Simulation summary

r²SCAN gives SnIr2Y2 in C2/c, monoclinic a unit cell volume of 431.4 Å³, a number of formula units Z of 4 and a volume per atom of 21.57 Å³.

r2SCAN+rVV10 gives GaZnPdRu in F-43m, cubic a unit cell volume (Z = 4) of 215.9 Å³ and a volume per atom of 13.49 Å³.

r²SCAN predicts that Al2WO6 in P-31m has a unit cell volume (Z = 1) of 83.69 Å³ and a volume per atom of 9.299 Å³.

r²SCAN gives In2Cu2S3Te in C2, monoclinic a unit cell volume of 371.9 Å³, a number of formula units Z of 2 and a volume per atom of 23.24 Å³.

PET-MAD-S 1.6 (machine-learned potential) predicts that Au5AsS4 in P-1, triclinic has a unit cell volume of 206.9 Å³ and a number of atoms in the cell of 10.

HSE gives SrHfO3 (strontium hafnate) in R-3, rhombohedral a unit cell volume (hexagonal axes, 30 atoms) of 444.6 Å³.

PET-OMAD-S (machine-learned potential) predicts that CdSnPBi in R3m, rhombohedral has a unit cell volume (hexagonal axes) of 367.6 Å³ and a number of formula units Z of 3.

HSE predicts that HgZn4SSe4 in I-4m2 has a unit cell volume of 472.6 Å³, a number of atoms in the cell of 20 and a volume per atom of 23.63 Å³.

GGA-PBEsol predicts that MnPt3 in P4/mmm (remark: not the ground state) has a unit cell volume (Z = 1) of 58.22 Å³.

PET-OMAD-S (machine-learned potential) predicts that ordered Ba0.5Sr0.5TiO3 in Fm-3m, cubic has a unit cell volume of 487.2 Å³ and a number of atoms in the cell of 40.

GGA-PBEsol predicts that TlPt5As in P4/mmm, tetragonal has a unit cell volume (Z = 1) of 115.2 Å³.

rev-vdW-DF2 gives Pt2NbS4Te2 in C2/m, monoclinic a unit cell volume (Z = 2) of 400.5 Å³ and a volume per atom of 22.25 Å³.

r²SCAN gives PbIr in P63/mmc, hexagonal a unit cell volume of 84.04 Å³ and a number of atoms in the cell of 4.

r²SCAN predicts that ZnCsBP2O8 in P-1, triclinic has a unit cell volume of 374.7 Å³ and a number of atoms in the cell of 26.

r²SCAN predicts that Ba(NH2)2 (barium amide) in I41/amd, tetragonal has a unit cell volume of 405.4 Å³ and a number of atoms in the cell of 28.

GGA-PBEsol gives TlCaNaSi in F-43m, cubic a unit cell volume (Z = 4) of 384.0 Å³.

GGA-PBEsol predicts that Pb2Ta in P6222, hexagonal has a unit cell volume of 202.8 Å³ and a number of atoms in the cell of 9.

r²SCAN predicts that PrPd4Sb2 in P42/mnm has a unit cell volume (14 atoms) of 276.2 Å³.

HSE predicts that LiKB2O4 in Pmn21, orthorhombic has a unit cell volume of 194.2 Å³ and a number of formula units Z of 2.

r²SCAN predicts that InTc3Lu2 in P63/mmc, hexagonal has a unit cell volume of 225.5 Å³ and a number of formula units Z of 2.

PET-OMAD-S+D3(BJ) (machine-learned potential) gives BiMg3PAs2 in P-6m2, hexagonal a unit cell volume of 197.2 Å³ and a number of formula units Z of 1.

HISS predicts that MoP2 (molybdenum diphosphide) in C2/m, monoclinic has a unit cell volume (12 atoms) of 169.4 Å³ and a volume per atom of 14.12 Å³.

r2SCAN+rVV10 gives ZnCd2O3 in Imm2, orthorhombic a unit cell volume of 173.5 Å³, a number of formula units Z of 2 and a volume per atom of 14.46 Å³.

r²SCAN gives SnCuCaS2 in R-3m, rhombohedral a unit cell volume (hexagonal axes) of 693.9 Å³ and a number of atoms in the cell of 30.